Calculated properties

r2SCAN+rVV10 gives BaSrTiSe₄ (P2₁/m, no. 11) a volume per atom of 29.9 A^3/atom.
r2SCAN predicts that Ca2MgPd2 (C2/c) has an ε″ (interband, 3 eV) of 6.1 and an ε″ (interband, 5 eV) of 3.6.